First-principles data

| formula | space group | theory | result |
|---|---|---|---|
| Mg2BaGe2 | I4/mmm, no. 139 | r2SCAN meta-GGA | cell volume 247.2 Å³; number of formula units Z 2 |
| B6P | R-3m, no. 166 | revPBE | unit cell volume (hexagonal axes, 42 atoms) 373.8 Å³ |